Formula & Space group & Theory & Result \\
\hline
A15 Mo3Ga & Pm-3n & PET-OMAD-S (machine-learned potential) & lowest optical phonon at the zone centre (negative if imaginary) 145.5 cm⁻¹; mean linear thermal expansion coefficient at 300 K 6.478 10⁻⁶/K; mean Grüneisen parameter at 300 K 1.732; heat capacity at constant pressure at 300 K 93.28 J/(mol K); entropy at 298.15 K 112.96 J/(mol K) \\
Sr2Cu7Al12 & P-3 & DFT (r2SCAN) & energy above hull 88 meV/atom; cohesive energy 3.75 eV/atom; states at Fermi level 0.30 per eV per atom; unenhanced Sommerfeld coefficient 14.9 mJ/(mol K²); density 4.45 g/cm³ \\
LiSrPdAs$_2$ & I$\bar{4}$m2 & DFT (r2SCAN) & energy above hull 0.0 meV/atom; cohesive energy 3.60 eV/atom; states at Fermi level 0.26 per eV per atom; unenhanced Sommerfeld coefficient 3.10 mJ/(mol K²); density 5.92 g/cm³ \\
TaTiSi$_4$ & C2/m & PBEsol+DMFT & electronic heat capacity coefficient γ 6.864 mJ/(mol K²) \\
MgPd$_3$Pt$_6$ & P2$_1$/m & DFT (r2SCAN) & energy above hull 41 meV/atom; cohesive energy 5.06 eV/atom; states at Fermi level 1.18 per eV per atom; unenhanced Sommerfeld coefficient 27.8 mJ/(mol K²); density 16.61 g/cm³; formation energy with spin-orbit coupling -0.238 eV/atom \\
K$_2$TiF$_6$ & P$\bar{3}$m1 & DFT (r2SCAN) & vibrational entropy (50 K) 27.9 J/(mol K); vibrational entropy (100 K) 87.3 J/(mol K); vibrational entropy (200 K) 185.4 J/(mol K); vibrational entropy (298 K) 257.4 J/(mol K); vibrational entropy (600 K) 400.5 J/(mol K); vibrational entropy (1000 K) 512.1 J/(mol K) \\
LiSrC$_3$O$_3$N$_3$ & C2/c & DFT (r2SCAN) & vibrational entropy (50 K) 11 J/(mol K); vibrational entropy (100 K) 42 J/(mol K); vibrational entropy (200 K) 103 J/(mol K); vibrational entropy (298 K) 156 J/(mol K); vibrational entropy (600 K) 284 J/(mol K); vibrational entropy (1000 K) 403 J/(mol K) \\
Ru$_3$Pt$_5$Al$_8$ & Pm$\bar{3}$m & PBEsol+DMFT & electronic heat capacity coefficient γ 17.89 mJ/(mol K²) \\